ZnSnSbAs (R3m, #160), absolute temperature 300 K by r2SCAN+rVV10 -> median group speed of heat-carrying modes in the direction of best heat conduction 1.5 km/s, median relaxation time τ of the heat carriers in the direction of maximum thermal conductivity 67 ps
Hf3NiO (Cmcm) by r2SCAN -> volume 15.4 Å3/atom
Cu2TiS4 (Imma, #74) by r2SCAN -> reflectance (λ = 450 nm) 32 %, reflectance (λ = 550 nm) 43 %, reflectance (λ = 633 nm) 47 %, reflectance (λ = 650 nm) 46 %
(100)-oriented ZrSi2O6 surface (C2/c, #15), terminated by 2 O, with Si and O beneath, from the bulk band edges by HSE06 -> surface electron affinity 2.85 eV